Computed values

According to AM05, hexagonal Ga2 Hf6 Pd1 (P-62m, hexagonal) has a cell volume V of 172.7 Å³ and a number of atoms in the cell of 9.

According to PET-OMAD-S (machine-learned potential), orthorhombic aluminium antimonide (Cmcm, orthorhombic) has a cell volume V of 185.1 Å³, a number of formula units Z of 4 and a volume per atom of 23.13 Å³.